Simulation summary

Al₅C₃N in P6₃mc (-1% [112̄0] uniaxial strain) was studied in r2SCAN+D3(BJ)-ATM, where its average ε∞ equals 6.457 and its direction-averaged n(0) equals 2.541.
Within PBEsol, PbMg₄TeS₂Se₂ in Cm is found to have an average ε∞ of 8.477 and a direction-averaged n(0) of 2.912.